## actinium silver selenide (AcAgSe$_{2}$) (P2$_{1}$/c), gap: own, wavelength: 1310, height: 262
r2SCAN, with independent particles results
highest principal refractive index n$_{max}$ (1310 nm): 2.93